Computed values

## Li3GeSb3Te7 in R3
r²SCAN+rVV10 results
density: 5.69 g/cm³
energy above competing phases: 18 meV/atom
cohesive energy: 2.93 eV/atom

## rhombohedral HfNCl in No. 166, two-dimensional structure, layer count 2
PBE+D3(BJ) results
cleavage energy: 0.30 J/m2

## orthorhombic KLaCdAs2 in No. 36
r²SCAN, of the electrons alone, at long wavelengths results
birefringence: 0.376
refractive index: 3.140

## Ni2AlAs in Pmn21, (010) surface, 10.8 Å film
MACE-MPA-0 (machine-learned potential) results
surface energy: 1.73 J/m2

## GeNb3Se3 in P63/m
PBEsol results
density: 6.53 g/cm³
states at Fermi level: 0.37 per eV per atom

## UTaB4 in P6/mmm
r2SCAN results
density: 12.66 g/cm³
energy above competing phases: -99 meV/atom
cohesive energy: 7.14 eV/atom
states at Fermi level: 0.36 per eV per atom

## LiIn2 in I4/mmm
r2SCAN results
magnetic moment: 0.00 μB/atom

## tetragonal InScN2 in No. 115
PBE results
electron effective mass: 0.27 m_e

## tetragonal Tl6SBr4 in No. 128
r²SCAN+rVV10 results
density: 7.55 g/cm³
energy above competing phases: -12 meV/atom
cohesive energy: 2.92 eV/atom

## SiGe in P-3m1
MACE-MPA-0 (machine-learned potential) results
volume: 21.9 Å³/atom

## tetragonal Bi2O2Se in No. 139
HSE06 results
calculated band gap: 1.14 eV

## CsMnCrSe2 in I-4m2
r2SCAN results
formation energy: -1.02 eV/atom